First-principles data

Within r2SCAN+U, KHf2V3O12 in R-3c is found to have a cell volume V (hexagonal axes) of 1809 Å³, a number of atoms in the cell of 108 and a volume per atom of 16.75 Å³.
Within PBE0, Sc2O2Se in Immm is found to have a cell volume V of 166.0 Å³ and a number of atoms in the cell of 10.